When Bi2GeO5 in Pnma is calculated with r2SCAN, the bulk modulus under hydrostatic loading is 42.7 GPa.